Calculated properties

Calculations on CaCeO8Pa2 in I-4m2 with DFT (r2SCAN) yield a cell volume V (24 atoms) of 313.4 Å³ and a volume per atom of 13.06 Å³. Calculations on Ta2TiRh9 in P-3m1 with DFT (r2SCAN) yield a cell volume V (12 atoms) of 171.2 Å³.